Computed values

## ZrTeS₄ in Pmn2₁, No. 31
r2SCAN+rVV10 results
field gradient Vzz (Zr): 1.75 ×10²¹ V/m²
field gradient's asymmetry (Zr): 0.60
quadrupole coupling size (Zr): 7.44 MHz
highest NQR line (Zr): 2.10 MHz
field gradient Vzz (Te): 5.31 ×10²¹ V/m²
field gradient's asymmetry (Te): 0.59

## Sm4O4Se3 in Amm2
r2SCAN + spin-orbit coupling results
undoped Seebeck coefficient (a, 900 K): -457 μV/K
undoped Seebeck coefficient (b, 900 K): 686 μV/K
undoped Seebeck coefficient (c, 900 K): 422 μV/K

## BaMgZn in P6̄2m, No. 189
r2SCAN results
nearest neighbours (Mg–Zn): 2.95 Å
nearest neighbours (Ba–Zn): 3.40 Å

## Ag₂P₃ in C2/m, No. 12
r2SCAN results
remark: without LO-TO splitting
highest zone-center phonon frequency: 468 cm-1

## Ca₂₀Ge₉Si₃O₄₄ in P1, No. 1
r2SCAN+U, scaled to measurement results
energy of Mn²⁺'s emission from r2SCAN+U: 2.09 eV

## Cs₂HgCl₄ in Pnma, No. 62
r2SCAN results
isotropic shear modulus: 3.39 GPa
isotropic Young's modulus: 9.16 GPa
isotropic Poisson's ratio: 0.351
elastic constant C12: 7.7 GPa
elastic constant C13: 6.7 GPa
elastic constant C33: 10.8 GPa

## MgZnRh2N2 in P4/mmm
PBEsol results
elastic constant C33: 650.0 GPa
elastic constant C44: 47.18 GPa
Poisson's ratio (Hill average): 0.329
longitudinal speed of sound in a polycrystal: 5.873 km/s
transverse speed of sound in a polycrystal: 2.965 km/s
elastic Debye temperature: 434.7 K

## MgMn₅Rh₆ in Immm, No. 71
r2SCAN results
states at the Fermi level per eV per atom of its element (Mn 3d): 0.43
states at the Fermi level per eV per atom of its element (Rh 4d): 0.76